First-principles data

- MnV₂Se₄S₂ (R3m): r2SCAN+rVV10 vibrational entropy at 50 K 21.6 J/(mol K), vibrational entropy at 100 K 80.1 J/(mol K), vibrational entropy at 200 K 189.9 J/(mol K), vibrational entropy at 298 K 268.2 J/(mol K), vibrational entropy at 600 K 418.5 J/(mol K), vibrational entropy at 1000 K 531.0 J/(mol K)
- melt-quenched amorphous SiO₂-La₂O₃-ZrO₂ (molar ratio 57.1:14.3:28.6): r2SCAN+rVV10 (remark: a learned potential made the glass) phonon contribution to the entropy at room temperature 2.16 k_B per atom, vibrational zero-point energy 82.9 meV per atom
- CaBeSe₂ (Cm): PET-OMAD-S (machine-learned potential) lowest optical-branch frequency at the BZ center (negative for an imaginary mode) 59.60 cm⁻¹, orientation-averaged linear thermal expansion coefficient αL(300 K) 10.27 10⁻⁶/K, thermodynamic Grüneisen parameter γth at room temperature 0.808, heat capacity at constant pressure (300 K) 89.72 J/(mol K), S(298.15 K) 126.48 J/(mol K)
- Ca2MgAu4Si3 (P-4m2): r2SCAN meta-GGA E above hull 40 meV per atom, cohesive energy per atom 3.92 eV/atom, Fermi-level density of states 0.39 per eV per atom, unrenormalised electronic heat capacity coefficient 9.2 mJ/(mol K²), theoretical density 8.30 g/cm^3, formation enthalpy with spin-orbit coupling -0.589 eV/atom
- TiCoRuSn (F-43m): r2SCAN meta-GGA E above hull 67 meV per atom, cohesive energy per atom 5.19 eV/atom, Fermi-level density of states 0.37 per eV per atom, unrenormalised electronic heat capacity coefficient 3.48 mJ/(mol K²), theoretical density 9.16 g/cm^3, formation enthalpy with spin-orbit coupling -0.441 eV/atom
- BiCuOSe (P4/nmm): r2SCAN meta-GGA vibrational entropy at 50 K 25.2 J/(mol K), vibrational entropy at 100 K 62.4 J/(mol K), vibrational entropy at 200 K 115.6 J/(mol K), vibrational entropy at 298 K 151.6 J/(mol K), vibrational entropy at 600 K 218.4 J/(mol K), vibrational entropy at 1000 K 268.8 J/(mol K)
- Sr2Mg3Ga (R-3m): r2SCAN meta-GGA E above hull 60 meV per atom, cohesive energy per atom 2.11 eV/atom, Fermi-level density of states 0.64 per eV per atom, unrenormalised electronic heat capacity coefficient 9.12 mJ/(mol K²), theoretical density 3.08 g/cm^3
- Y₃Ru₂In (P4/mmm): PBEsol+DMFT γel 7.998 mJ/(mol K²)
- Cu₂AgAu₃ (P4/mmm): r2SCAN meta-GGA E above hull 0.0 meV per atom, cohesive energy per atom 3.55 eV/atom, Fermi-level density of states 0.27 per eV per atom, unrenormalised electronic heat capacity coefficient 3.78 mJ/(mol K²), theoretical density 14.77 g/cm^3, formation enthalpy with spin-orbit coupling -0.072 eV/atom
- La₄N₃S (R3̄m): r2SCAN meta-GGA E above hull 0.0 meV per atom, cohesive energy per atom 5.91 eV/atom, Fermi-level density of states 0.19 per eV per atom, unrenormalised electronic heat capacity coefficient 3.52 mJ/(mol K²), theoretical density 6.46 g/cm^3
- IrNi₂InB (P4/mmm): PBEsol+DMFT γel 7.600 mJ/(mol K²)
- BiO(NO₃) (bismuthyl nitrate) (Pcca): r2SCAN+rVV10 vibrational entropy at 50 K 17.4 J/(mol K), vibrational entropy at 100 K 48.0 J/(mol K), vibrational entropy at 200 K 98.4 J/(mol K), vibrational entropy at 298 K 136.2 J/(mol K), vibrational entropy at 600 K 217.8 J/(mol K), vibrational entropy at 1000 K 286.8 J/(mol K)
- VMn₄Ga (C2/m): r2SCAN meta-GGA E above hull 17 meV per atom, cohesive energy per atom 3.59 eV/atom, Fermi-level density of states 0.47 per eV per atom, unrenormalised electronic heat capacity coefficient 6.60 mJ/(mol K²), theoretical density 6.58 g/cm^3
- PdAs (Pnma): r2SCAN meta-GGA E above hull 65 meV per atom, cohesive energy per atom 3.78 eV/atom, Fermi-level density of states 0.45 per eV per atom, unrenormalised electronic heat capacity coefficient 2.10 mJ/(mol K²), theoretical density 8.70 g/cm^3
- Ti₂GaN (R3̄m): PBEsol+DMFT γel 5.068 mJ/(mol K²)
- BiCoTeO₆ (P3̄1c): r2SCAN+U CV at 50 K 27.9 J/(mol K), CV at 100 K 63.9 J/(mol K), CV at 200 K 126.0 J/(mol K), CV at 298 K 164.7 J/(mol K), CV at 600 K 206.1 J/(mol K), CV at 1000 K 216.9 J/(mol K)
- AgPd₂Te₆ (C2/m): r2SCAN+rVV10 E above hull 82 meV per atom, cohesive energy per atom 3.17 eV/atom, Fermi-level density of states 0.44 per eV per atom, unrenormalised electronic heat capacity coefficient 9.36 mJ/(mol K²), theoretical density 7.22 g/cm^3, formation enthalpy with spin-orbit coupling -0.163 eV/atom
- BaZr₂As₂O (P4/mmm): r2SCAN meta-GGA E above hull 100 meV per atom, cohesive energy per atom 5.52 eV/atom, Fermi-level density of states 0.41 per eV per atom, unrenormalised electronic heat capacity coefficient 5.76 mJ/(mol K²), theoretical density 5.81 g/cm^3
- Fe₆NiPt₁₂ (R3̄): r2SCAN meta-GGA E above hull 55 meV per atom, cohesive energy per atom 5.56 eV/atom, Fermi-level density of states 0.78 per eV per atom, unrenormalised electronic heat capacity coefficient 34.8 mJ/(mol K²), theoretical density 16.69 g/cm^3, formation enthalpy with spin-orbit coupling -0.240 eV/atom
- La₂Ag₃Zn₄In (P4̄m2): r2SCAN meta-GGA E above hull 54 meV per atom, cohesive energy per atom 2.78 eV/atom, Fermi-level density of states 0.73 per eV per atom, unrenormalised electronic heat capacity coefficient 17.1 mJ/(mol K²), theoretical density 7.58 g/cm^3
- Zr₃Ti₃Si₂P (P6̄2m): PBEsol+DMFT γel 8.073 mJ/(mol K²)
- Mg2ZrNb3N6 (C2/m): r2SCAN meta-GGA E above hull 94 meV per atom, cohesive energy per atom 6.15 eV/atom, Fermi-level density of states 0.29 per eV per atom, unrenormalised electronic heat capacity coefficient 8.3 mJ/(mol K²), theoretical density 6.48 g/cm^3
- Hf₄MoPd₃ (P4/mmm): r2SCAN meta-GGA E above hull 58 meV per atom, cohesive energy per atom 5.93 eV/atom, Fermi-level density of states 0.84 per eV per atom, unrenormalised electronic heat capacity coefficient 15.76 mJ/(mol K²), theoretical density 12.93 g/cm^3, formation enthalpy with spin-orbit coupling -0.513 eV/atom
- YHfZr₂N₄ (R3m): r2SCAN meta-GGA E above hull 25 meV per atom, cohesive energy per atom 7.07 eV/atom, Fermi-level density of states 0.29 per eV per atom, unrenormalised electronic heat capacity coefficient 5.36 mJ/(mol K²), theoretical density 8.43 g/cm^3, formation enthalpy with spin-orbit coupling -1.946 eV/atom